{"formula": "NaDyNiWO6", "sg": "P2_1, no. 4", "xc": "r²SCAN+U", "specific heat cv at 298 K [J/(g K)]": 0.369}
{"formula": "ordered In0.75Al0.25As", "sg": "P-43m, no. 215", "xc": "r²SCAN+rVV10", "specific heat cv at 298 K [J/(g K)]": 0.278}
{"formula": "CaV2O6", "sg": "C2/m, no. 12", "xc": "r²SCAN", "specific heat cv at 298 K [J/(g K)]": 0.687}
{"formula": "BiNiO3", "sg": "P-1, no. 2", "xc": "r²SCAN+U", "specific heat cv at 298 K [J/(g K)]": 0.322}
{"formula": "AgCu3F7", "sg": "P-1, no. 2", "xc": "r²SCAN", "specific heat cv at 298 K [J/(g K)]": 0.554}
{"formula": "YAlSe3", "sg": "Pm, no. 6", "xc": "r²SCAN+rVV10", "specific heat cv at 298 K [J/(g K)]": 0.328}
{"formula": "Li2WO3(TeO3)", "sg": "P2_1/c, no. 14", "xc": "r²SCAN", "specific heat cv at 298 K [J/(g K)]": 0.441}
{"formula": "ZrSe2", "sg": "R-3m, no. 166", "xc": "r²SCAN+rVV10", "specific heat cv at 298 K [J/(g K)]": 0.286}
{"formula": "eitelite Na2Mg(CO3)2", "xc": "r²SCAN", "specific heat cv at 298 K [J/(g K)]": 0.937}
{"formula": "half-Heusler DyNiSb", "xc": "r²SCAN", "specific heat cv at 298 K [J/(g K)]": 0.210}
{"formula": "CsAlF4", "sg": "P-62m, no. 189", "xc": "r²SCAN", "specific heat cv at 298 K [J/(g K)]": 0.517}
{"formula": "Sr2PN3", "sg": "Cmce, no. 64", "xc": "r²SCAN", "specific heat cv at 298 K [J/(g K)]": 0.438}
{"formula": "Dy3FeGaS7", "sg": "P6_3, no. 173", "xc": "r²SCAN", "specific heat cv at 298 K [J/(g K)]": 0.327}
{"formula": "LiSbS2", "sg": "C2/c, no. 15", "xc": "r²SCAN", "specific heat cv at 298 K [J/(g K)]": 0.485}
{"formula": "NaMg2(SO3)2(OH)·H2O", "sg": "P-1, no. 2", "xc": "r²SCAN+rVV10", "specific heat cv at 298 K [J/(g K)]": 0.936}
{"formula": "KGaCr2O8", "sg": "C2/m, no. 12", "xc": "r²SCAN", "specific heat cv at 298 K [J/(g K)]": 0.637}